Calculated properties

- Li4RuH6 (space group R-3c): r2SCAN+rVV10 E_f -0.49 eV per atom
- RbKMnCl6 (space group P312, trigonal): r2SCAN+U+rVV10 E_f -1.53 eV per atom
- GaGe8As (space group Imm2, orthorhombic): r2SCAN meta-GGA E_f -0.06 eV per atom
- SnHg2ZnTe4 (space group P-4m2, tetragonal): r2SCAN meta-GGA E_f -0.19 eV per atom
- TiPd5Si4 (space group P4/mmm, tetragonal): r2SCAN meta-GGA E_f -0.30 eV per atom
- La2Rh3Ga2 (space group Cmcm, orthorhombic): r2SCAN meta-GGA E_f -0.80 eV per atom
- copper carbodiimide (space group P6_3/mmc, hexagonal): DFT-LDA (remark: doubtful: it includes the strain energy of another functional's geometry) E_f 0.13 eV per atom
- Rh2WO6 (space group P-31m, trigonal): r2SCANh E_f -1.49 eV per atom
- KBr2F8 (space group C2/m, monoclinic): r2SCAN+rVV10 E_f -1.37 eV per atom
- ZnPSe2S (space group P-1, triclinic): DFT-LDA E_f -0.35 eV per atom
- ZrNbPd12Sb2 (space group I4/mmm): vdW-DF-cx (remark: doubtful: it includes the strain energy of another functional's geometry) E_f -0.47 eV per atom
- Nd4GeS3 (space group I4/mmm): r2SCAN+rVV10 E_f -2.08 eV per atom
- Y2H2BrCl3 (space group P3m1): r2SCAN+rVV10 E_f -2.02 eV per atom
- Mg4Pt2PdAu (space group R-3m): rev-vdW-DF2 (remark: doubtful: the cell isn't fully relaxed) E_f -0.70 eV per atom
- GaBiS2 (space group C2/c, monoclinic): HSE06 hybrid DFT (remark: doubtful: it includes the strain energy of another functional's geometry) E_f -0.46 eV per atom
- FeGe(OH)6 (space group P1, triclinic): r2SCAN+D4 E_f -1.29 eV per atom
- PtInS (space group Pmn2_1, orthorhombic): r2SCAN meta-GGA E_f -0.58 eV per atom
- L12 Pt3Pd: r2SCAN+SOC E_f -0.03 eV per atom
- InGa2As2Sb (space group I-4m2, tetragonal): r2SCAN meta-GGA E_f -0.33 eV per atom
- NaLiMgGe (space group F-43m, cubic): r2SCAN+rVV10 E_f -0.26 eV per atom
- Rb2TlGe2Cl7 (space group C2/m): r2SCAN+rVV10 E_f -1.45 eV per atom
- Na2PdC2 (space group P-3m1): r2SCAN meta-GGA E_f -0.03 eV per atom
- LaCo2Cu (space group R-3m, rhombohedral): r2SCAN meta-GGA E_f 0.03 eV per atom
- CaBi2(O2)(PO4)2 (space group Fdd2, orthorhombic): r2SCAN meta-GGA E_f -2.06 eV per atom
- V4InC2As (space group P-6m2, hexagonal): PET-OMat-S (machine-learned potential) E_f -0.48 eV per atom
- Rb2K2Ag2AsP (space group Pm): PET-MAD-S 1.6 (machine-learned potential) E_f -0.46 eV per atom
- RbK2UCl6 (space group R3, rhombohedral): r2SCAN+U E_f -2.25 eV per atom
- LaCu16Zn8Ge7S31Cl (space group Cm): B3LYP E_f -0.66 eV per atom
- Heusler Rh2MnGe (space group Fm-3m), on the r2SCAN structure: RPA (remark: from α-Mn) E_f -0.56 eV per atom
- dititanium carbide (space group P-3m1, trigonal): r2SCAN meta-GGA E_f -0.70 eV per atom
- Sr4CoRe2O12 (space group R-3m): r2SCAN+U E_f -2.55 eV per atom
- Cu2SCl (space group I-42d, tetragonal): r2SCAN meta-GGA E_f -0.45 eV per atom